Computed values

r2SCAN+rVV10 predicts that monoclinic Sb2STe2 [P2/m] has a 50th-percentile optical transition energy of 1.837 eV.

DFT-HSE06 gives Sc2AlNbO7 [Cm] a 50th-percentile optical transition energy of 9.834 eV.

DFT-r2SCAN gives Rb2PbCd2Se4 [C2/m] a 50th-percentile optical transition energy of 4.772 eV.

DFT-PBEsol predicts that monoclinic K2AuLiTe2 [C2/m] has a 50th-percentile optical transition energy of 4.271 eV and a hole effective mass (harmonic mean over directions) of 0.757 mₑ.

DFT-PBEsol predicts that trigonal BaHfSb2O8 [P-3m1] has a 50th-percentile optical transition energy of 7.593 eV.

DFT-PBEsol gives MgC2 [P42/mnm] (+0.8% biaxial strain in the (001) plane) a 50th-percentile optical transition energy of 6.386 eV, a strain energy of 0.993 meV atom⁻¹ and an average in-plane stress (σxx + σyy)/2 (tensile > 0) of 1.773 GPa.

DFT-r2SCAN gives orthorhombic Pb2SnHf3O9 [Cmmm] (remark: doubtful: two programs disagree under PBEsol) a 50th-percentile optical transition energy of 6.342 eV.

HSE06+D3(BJ) gives montroydite (HgO) [Pnma] a 50th-percentile optical transition energy of 6.922 eV.